Calculated properties

formula  symmetry  method  result
tetragonal NiZr2N2  I4/mmm, #139  r2SCAN meta-GGA  ρλ along the worst axis 16.6 ×10⁻¹⁶ Ω m²
hexagonal La3Mg3IrAu2  P-62m, #189  r2SCAN meta-GGA  zz component of the La electric-field-gradient tensor in its principal axis system -3.91 ×10²¹ V/m²; unsigned quadrupole coupling constant (QCC) of La 19.5 MHz; position of the highest-frequency peak in the lanthanum NQR spectrum 4.09 MHz; zz component of the Mg electric-field-gradient tensor in its principal axis system 1.08 ×10²¹ V/m²; ηQ(Mg) 0.45